Task: estimate the DFT (r2SCAN) result for BaCaIr4 in F-43m.
Answer: volume of the unit cell 458.9 Å³, number of atoms in the cell 24 and volume per atom 19.12 Å³

Task: estimate the PET-OMat-S (machine-learned potential) result for hexagonal Zn2PtSi in P6_3/mmc, No. 194.
Answer: conventional cell volume (8 atoms) 124.1 Å³ and volume per atom 15.52 Å³

Q: What does DFT-PBEsol give for hexagonal NbAlC2 in P6_3mc, No. 186?
A: The unit-cell volume is 102.9 Å³ and the number of atoms in the cell is 8.

Task: estimate the DFT (r2SCAN) result for monoclinic SnTl2ZnSr2 in Cm, No. 8.
Answer: unit cell volume 347.3 Å³, number of atoms in the cell 12 and volume per atom 28.94 Å³

Task: estimate the rev-vdW-DF2 result for trigonal Pt4Se7S in P3m1, No. 156.
Answer: unit cell volume (12 atoms) 252.9 Å³

Q: What does PET-OMat-S (machine-learned potential) give for orthorhombic In4As3Sb in Amm2, No. 38?
A: The volume of the conventional unit cell is 501.9 Å³ and the number of formula units Z is 2.

Q: What does DFT-PBEsol give for Na2Li2SrP2 in R-3m?
A: The conventional cell volume (hexagonal axes) is 429.0 Å³, the number of formula units Z is 3 and the volume per atom is 20.43 Å³.

Task: estimate the hybrid DFT (HSE06) result for HgCdS2 in Cm.
Answer: volume of the unit cell (16 atoms) 411.6 Å³